DFT results

crystal, space group, theory, result
Zr5Se3S, Cm, MACE-MPA-0 (machine-learned potential), modulus of rigidity (Hill average) 39.07 GPa; aggregate Young's modulus Y (VRH) 101.1 GPa; VRH Poisson's ratio 0.294; longitudinal sound speed in the polycrystalline material 4.690 km s⁻¹; aggregate shear-wave velocity VS 2.532 km s⁻¹; Debye temperature from elastic constants 300.5 K
LiBaBiCl6, P312, SevenNet-l3i5 (machine-learned potential), modulus of rigidity (Hill average) 6.48 GPa; aggregate Young's modulus Y (VRH) 17.66 GPa; elastic constant C11 31.19 GPa; elastic constant C12 18.87 GPa; elastic constant C13 16.10 GPa; elastic constant C33 27.73 GPa